Crystal; Symmetry; measured; Theory; Result
NaAgCrBr6; P312; -; r²SCAN+U+rVV10; "energy above hull (E_hull) 63 meV per atom; DOS at the Fermi level 0.56 per eV per atom; Sommerfeld parameter γ from the bare DOS at EF 11.79 mJ/(mol K²); density 4.49 g cm⁻³"
La2Co3Ge5; Ibam; -; r²SCAN; "energy above hull (E_hull) 20 meV per atom; cohesive energy (E_coh) 4.68 eV/atom; DOS at the Fermi level 0.55 per eV per atom; Sommerfeld parameter γ from the bare DOS at EF 13.0 mJ/(mol K²); density 7.75 g cm⁻³"
RbAgMn2Br8; P-3; -; r²SCAN+U+rVV10; "energy above hull (E_hull) 96 meV per atom; DOS at the Fermi level 0.20 per eV per atom; Sommerfeld parameter γ from the bare DOS at EF 5.5 mJ/(mol K²); density 4.34 g cm⁻³"
Ca6Ag5In; Cmmm; -; r²SCAN; "energy above hull (E_hull) 31 meV per atom; cohesive energy (E_coh) 2.76 eV/atom; DOS at the Fermi level 0.68 per eV per atom; Sommerfeld parameter γ from the bare DOS at EF 19.1 mJ/(mol K²); density 4.83 g cm⁻³"
PtCrO4; I41md; -; r²SCAN; "energy above hull (E_hull) 0.0 meV per atom; cohesive energy (E_coh) 4.83 eV/atom; DOS at the Fermi level 0.31 per eV per atom; Sommerfeld parameter γ from the bare DOS at EF 4.38 mJ/(mol K²); density 8.46 g cm⁻³; ΔEf with SOC -1.424 eV/atom"
Sr2Rh4InSn3; P-4m2; -; r²SCAN; "energy above hull (E_hull) 0.0 meV per atom; cohesive energy (E_coh) 4.42 eV/atom; DOS at the Fermi level 0.49 per eV per atom; Sommerfeld parameter γ from the bare DOS at EF 11.6 mJ/(mol K²); density 7.92 g cm⁻³; ΔEf with SOC -0.662 eV/atom"
Y6NiAs2; P-62m; -; r²SCAN; "energy above hull (E_hull) 88 meV per atom; cohesive energy (E_coh) 4.71 eV/atom; DOS at the Fermi level 0.52 per eV per atom; Sommerfeld parameter γ from the bare DOS at EF 10.98 mJ/(mol K²); density 5.54 g cm⁻³"
ordered La3SbSe1.5S0.5; C2/m; -; r²SCAN+rVV10; "energy above hull (E_hull) 26 meV per atom; cohesive energy (E_coh) 5.55 eV/atom; DOS at the Fermi level 0.42 per eV per atom; Sommerfeld parameter γ from the bare DOS at EF 6.00 mJ/(mol K²); density 6.24 g cm⁻³; ΔEf with SOC -2.035 eV/atom"
BaSrCu2Ge2; P-3m1; -; r²SCAN; "energy above hull (E_hull) 46 meV per atom; cohesive energy (E_coh) 3.66 eV/atom; DOS at the Fermi level 0.83 per eV per atom; Sommerfeld parameter γ from the bare DOS at EF 11.82 mJ/(mol K²); density 5.59 g cm⁻³"
PtIn2; Fm-3m; density = 10.94 g/cm³ (damiaoite, given as specific gravity); r²SCAN; "energy above hull (E_hull) 0.0 meV per atom; cohesive energy (E_coh) 4.10 eV/atom; DOS at the Fermi level 0.37 per eV per atom; Sommerfeld parameter γ from the bare DOS at EF 2.58 mJ/(mol K²); density 10.74 g cm⁻³; ΔEf with SOC -0.589 eV/atom"
ScCu4Zn4; I4/mmm; -; r²SCAN; "energy above hull (E_hull) 110 meV per atom; cohesive energy (E_coh) 2.94 eV/atom; DOS at the Fermi level 0.35 per eV per atom; Sommerfeld parameter γ from the bare DOS at EF 7.38 mJ/(mol K²); density 7.56 g cm⁻³"
HfZrTiPd4As4; Pm; -; r²SCAN; "energy above hull (E_hull) 6 meV per atom; cohesive energy (E_coh) 4.90 eV/atom; DOS at the Fermi level 0.10 per eV per atom; Sommerfeld parameter γ from the bare DOS at EF 2.8 mJ/(mol K²); density 8.97 g cm⁻³; ΔEf with SOC -0.845 eV/atom"
BaZnSnSb2; Cmc2_1; -; r²SCAN+rVV10; "energy above hull (E_hull) 74 meV per atom; cohesive energy (E_coh) 3.12 eV/atom; DOS at the Fermi level 0.08 per eV per atom; Sommerfeld parameter γ from the bare DOS at EF 0.95 mJ/(mol K²); density 6.03 g cm⁻³; ΔEf with SOC -0.530 eV/atom"
Zr5Si2Se2; Cmce; -; r²SCAN; "energy above hull (E_hull) 50 meV per atom; cohesive energy (E_coh) 5.92 eV/atom; DOS at the Fermi level 0.39 per eV per atom; Sommerfeld parameter γ from the bare DOS at EF 8.37 mJ/(mol K²); density 6.47 g cm⁻³"
Co2GeAs; P2_1/c; -; r²SCAN; "energy above hull (E_hull) 0.0 meV per atom; cohesive energy (E_coh) 4.22 eV/atom; DOS at the Fermi level 0.20 per eV per atom; Sommerfeld parameter γ from the bare DOS at EF 1.88 mJ/(mol K²); density 8.52 g cm⁻³"
La6AsP3Se2; C2/m; -; r²SCAN+rVV10; "energy above hull (E_hull) 0.0 meV per atom; cohesive energy (E_coh) 5.75 eV/atom; DOS at the Fermi level 0.32 per eV per atom; Sommerfeld parameter γ from the bare DOS at EF 9.1 mJ/(mol K²); density 5.72 g cm⁻³"
ScZnIn2; P4/mmm; -; r²SCAN; "energy above hull (E_hull) 0.0 meV per atom; cohesive energy (E_coh) 2.96 eV/atom; DOS at the Fermi level 0.32 per eV per atom; Sommerfeld parameter γ from the bare DOS at EF 2.96 mJ/(mol K²); density 6.97 g cm⁻³"
SrCuZnGa; R3m; -; r²SCAN; "energy above hull (E_hull) 54 meV per atom; cohesive energy (E_coh) 2.79 eV/atom; DOS at the Fermi level 0.55 per eV per atom; Sommerfeld parameter γ from the bare DOS at EF 5.20 mJ/(mol K²); density 5.44 g cm⁻³"
NiPdIO6; P4_2nm; -; r²SCAN; "energy above hull (E_hull) 51 meV per atom; cohesive energy (E_coh) 3.52 eV/atom; DOS at the Fermi level 0.24 per eV per atom; Sommerfeld parameter γ from the bare DOS at EF 5.22 mJ/(mol K²); density 6.50 g cm⁻³; ΔEf with SOC -0.504 eV/atom"
SrMnAl4; Pmma; -; r²SCAN; "energy above hull (E_hull) 75 meV per atom; cohesive energy (E_coh) 3.45 eV/atom; DOS at the Fermi level 0.37 per eV per atom; Sommerfeld parameter γ from the bare DOS at EF 5.28 mJ/(mol K²); density 3.51 g cm⁻³"
AgMn2GeTe4; I-42m; -; r²SCAN+rVV10; "energy above hull (E_hull) 72 meV per atom; cohesive energy (E_coh) 3.27 eV/atom; DOS at the Fermi level 0.04 per eV per atom; Sommerfeld parameter γ from the bare DOS at EF 0.80 mJ/(mol K²); density 5.32 g cm⁻³; ΔEf with SOC -0.243 eV/atom"
Ca5Ag3; P6_3/mcm; -; r²SCAN; "energy above hull (E_hull) 34 meV per atom; cohesive energy (E_coh) 2.60 eV/atom; DOS at the Fermi level 0.61 per eV per atom; Sommerfeld parameter γ from the bare DOS at EF 11.52 mJ/(mol K²); density 3.66 g cm⁻³"
Sr2Y2Bi2P; I4/mmm; -; r²SCAN+rVV10; "energy above hull (E_hull) 110 meV per atom; cohesive energy (E_coh) 4.23 eV/atom; DOS at the Fermi level 0.61 per eV per atom; Sommerfeld parameter γ from the bare DOS at EF 10.15 mJ/(mol K²); density 5.67 g cm⁻³; ΔEf with SOC -1.183 eV/atom"
Pd7InP2Te2; I4/mmm; -; r²SCAN; "energy above hull (E_hull) 49 meV per atom; cohesive energy (E_coh) 4.00 eV/atom; DOS at the Fermi level 0.26 per eV per atom; Sommerfeld parameter γ from the bare DOS at EF 7.3 mJ/(mol K²); density 8.79 g cm⁻³; ΔEf with SOC -0.467 eV/atom"